tetragonal sodium tetrafluoroaluminate in I4$_{1}$/a by a learned potential, harmonic, on a structure that the potential relaxed and DFT didn't => minimum optical mode frequency at Γ from a machine-learning force field (MLFF, imaginary modes negative) 73 1/cm, ML-potential frequency of the top Gamma-point phonon excluding the LO shift 796 1/cm, lowest cell-doubling zone-boundary phonon frequency (MLIP, imaginary modes shown as negative) 60 1/cm, largest imaginary phonon frequency from a machine-learning potential (given as negative, 0 if none) 0 1/cm, maximum phonon frequency (machine-learning potential) 854 1/cm, ⟨ω$_{ph}$⟩ (ML potential) 336 1/cm
orthorhombic barium orthosilicate by HSE06 => calculated bandgap 6.42 eV